Simulation summary

hexagonal Te₂Se (#186) was studied in r2SCAN, where its r2SCAN-calculated gap in the absence of spin-orbit effects equals 0.62 eV.
Within MPB, on r2SCAN with the gap of HSE06, rhombohedral LiAlP₂S₆ (#146) is found to have a minimum wavelength for anomalous GVD in a waveguide of 601 nm.
Within r2SCAN, La3NiGa8Al2 (Pmmm) is found to have a La 5d partial density of states at the Fermi level per eV per La atom of 0.53, a La 4f partial density of states at the Fermi level per eV per La atom of 0.062, a Ni 3d partial density of states at the Fermi level per eV per Ni atom of 0.12, a Ga 4s partial density of states at the Fermi level per eV per Ga atom of 0.012, a Ga 4p partial density of states at the Fermi level per eV per Ga atom of 0.15 and an Al 3p partial density of states at the Fermi level per eV per Al atom of 0.15.
Within r2SCAN+rVV10, monoclinic Sr₈SbP₄ (#12) is found to have a net μ_spin (SOC) of 0.95 μB per formula unit.
tetragonal titanium germanide Ti₃Ge₂ (#127) was studied in r2SCAN (remark: the magnetic order is undecided), where its largest atomic magnetic moment equals 0.40 μ_B, its magnetization equals 0.00 T, its magnitude of the spin polarisation P at the Fermi energy equals 0.00 % and its energy of the lowest non-ferromagnetic order relative to the ferromagnetic state equals -5 meV per magnetic atom.
Within r2SCAN, tetragonal intermetallic Fe₂RhAu (#123) is found to have a real relative permittivity (n² − k²) at 633 nm of -11 and an ε2 at 633 nm of 30.
cubic K2LiAlF6 (Fm-3m) was studied in r2SCAN, where its B/G equals 1.83, its compressional wave velocity equals 5.63 km s⁻¹, its transverse speed of sound equals 3.17 km s⁻¹, its Debye sound velocity vD equals 3.53 km s⁻¹, its Debye temperature (ΘD) equals 459 K and its glass limit of κ_lat equals 1.3 W/(m·K).
Within r2SCAN, rhombohedral manganese cobalt silicide Mn₃Co₄Si (#166) (remark: 38% if the elements aren't told apart) is found to have an area fraction of the dominant facet family in the Wulff shape of 32 %.
Within HSE06, orthorhombic barium yttrium nickel oxide BaYNiO₄ (#62) is found to have a largest atomic magnetic moment of 0.83 μ_B, a magnetization of 0.00 T and an energy of the lowest non-ferromagnetic order relative to the ferromagnetic state of -2 meV per magnetic atom.
Within r2SCAN, tetragonal intermetallic FeCo₃Al₂ (#123) is found to have a magnetic moment of 0.87 μ_B/atom.
orthorhombic MnCr₂SbO₈ (#65) was studied in r2SCAN+U, where its magnitude of ms(Mn) with SOC equals 2.47 μ_B, its magnitude of ms(Cr) with SOC equals 2.14 μ_B and its net μ_spin (SOC) equals 2.00 μB per formula unit.
Within r2SCAN, monoclinic hafnium nickel palladium arsenide Hf₃Ni₃PdAs₄ (#6) is found to have a stiffness matrix element C44 of 72.2 GPa, a stiffness matrix element C55 of 62.0 GPa, a stiffness matrix element C66 of 75.6 GPa, a stiffness matrix element C15 of 1.0 GPa, a stiffness matrix element C25 of -1.7 GPa and a stiffness matrix element C35 of -16.2 GPa.
U2AsN2 (P-3m1) was studied in HSE06, where its computed single-spin-channel band gap equals 1.41 eV.
Within r2SCAN, the neutral point defect Vac_Mo in monoclinic Mo₂SbS₂ (#11) (2e site (0.34, 0.25, 0.52), under Mo-rich conditions) is found to have a ΔEf without atomic relaxation of 2.60 eV and a variation of the total magnetic moment of 0.0 μ_B.
Within PBEsol, tetragonal cesium zinc tin telluride Cs₂ZnSnTe₄ (#121) is found to have a formation energy per atom of -0.63 eV per atom.
Within r2SCAN+U, MgTi2(PO4)3 (R-3c) is found to have an avg. Bader vol. (Mg) of 5.2 Å3, an avg. Bader vol. (Ti) of 7.4 Å3, an avg. Bader vol. (P) of 2.8 Å3 and an avg. Bader vol. (O) of 15.7 Å3.
Within r2SCAN+rVV10, a film of tetragonal FeGa₃(101) on cubic BP(110) is found to have a work of separation per unit area of 2.31 J m⁻², a shortest nearest-neighbor distance across the interface of 2.12 angstrom and an interface dipole potential of -1.00 eV.
Within r2SCAN+rVV10, orthorhombic Ba(NH₃)₂(BH₄)₂ (#30) is found to have an absolute value of the nuclear quadrupole coupling constant of boron of 0.189 MHz, a position of the highest-frequency peak in the boron NQR spectrum of 0.109 MHz, an electric field gradient Vzz at N of -7.18 ×10²¹ V/m², an electric field gradient asymmetry η at the nitrogen nucleus of 0.07, an absolute value of the nuclear quadrupole coupling constant of nitrogen of 3.55 MHz and a position of the highest-frequency peak in the nitrogen NQR spectrum of 2.72 MHz.
GdCo2CmO6 (Pmc21) was studied in HSE06, where its maximum magnitude of the atomic-sphere moment μ(Gd) equals 6.87 μ_B and its largest absolute local magnetic moment on Cm (within atomic spheres) equals 6.39 μ_B.
a film of hexagonal NiSb(101̄0) on rhombohedral AlF₃(011̄2) was studied in r2SCAN+rVV10, where its shortest nearest-neighbor distance across the interface equals 2.92 angstrom and its interface dipole potential equals -1.36 eV.
Interstitial Co in amorphous HfO2 (mean over sites) was studied in HSE06 (remark: this method failed its lab check; a learned potential made the glass), where its ε(3+/2+) − Ev equals 1.10 eV, its Ec − ε(3+/2+) equals 4.55 eV, its ε(2+/1+) − Ev equals 3.43 eV and its Ec − ε(2+/1+) equals 2.22 eV.
orthorhombic actinium tantalum oxide Ac₃TaO₇ (#63) was studied in r2SCAN, where its average partial charge on actinium by Bader partitioning equals 2.27 e, its average partial charge on tantalum by Bader partitioning equals 3.00 e and its average partial charge on oxygen by Bader partitioning equals -1.40 e.
Within MACE-MPA-0 (machine-learned potential), Sc3CoIn2 (P4/mmm) is found to have a C44 of 53.24 GPa, a VRH Poisson's ratio of 0.286, a longitudinal sound velocity vl (polycrystalline) of 4.633 km s⁻¹, a transverse elastic wave velocity in the polycrystal of 2.538 km s⁻¹ and a Debye temperature (elastic) of 310.0 K.
Within HSE06, tetragonal intermetallic TaPt₂Al₅ (#139) (in the TaNi₂Al₅ lattice) is found to have a D(E) averaged from about 0.2 eV below to about 0.2 eV above EF of 0.306 states/eV per atom.
trigonal niobium tin sulfide NbSn₃S₈ (#164) (at 1 GPa) was studied in HSE06+D3(BJ), where its volume equals 20.8 Å3/atom.
Within r2SCAN+U+rVV10, monoclinic manganese vanadium oxide Mn₅VO₁₂ (#12) is found to have a formation energy per atom of -1.85 eV per atom.
orthorhombic intermetallic ZrAgZn₂ (#63) was studied in r2SCAN, where its hyperbolic bandwidth equals 0.00 eV and its mean ε2 over 800–2500 nm (interband only, no Drude term) equals 35.
Within r2SCAN, SiO2 (Pmma) is found to have a computed max. energy gap near EF of 6.168 eV and a computed HOMO-LUMO energy gap ΔEHL of 6.168 eV. Measurements on SiO2 (quartz, P3121) find a band gap of 9.0 eV (approximate).
hexagonal intermetallic Sc₃NiRh₂Ga₃ (#189) was studied in r2SCAN, where its plasma energy equals 3.60 eV, its root mean square (RMS) electron velocity on the Fermi surface equals 3.96 ×10⁵ m/s, its product of electrical resistivity ρ and carrier mean free path λ equals 16.9 ×10⁻¹⁶ Ω m², its minimum plasma frequency equals 3.13 eV, its maximum plasma energy ħω_p equals 4.38 eV and its best-axis ρλ equals 13.2 ×10⁻¹⁶ Ω m².
trigonal intermetallic TiTa₃V₈ (#156) was studied in r2SCAN, where its Im ε_inter at ħω = 0.5 eV equals 80, its Im ε_inter at ħω = 0.75 eV equals 59, its Im ε_inter at ħω = 1 eV equals 49, its Im ε_inter at ħω = 1.25 eV equals 40, its Im ε_inter at ħω = 1.5 eV equals 40 and its Im ε_inter at ħω = 2 eV equals 37.
orthorhombic intermetallic UFe₂Al₁₀ (#63) was studied in r2SCAN, where its density of states at the Fermi energy equals 0.45 per eV per atom.
Within SevenNet-l3i5 (machine-learned potential), monoclinic sodium lanthanum ruthenium oxide NaLa₂RuO₆ (#12) (remark: not the ground state) is found to have a formation energy per atom of -2.35 eV per atom.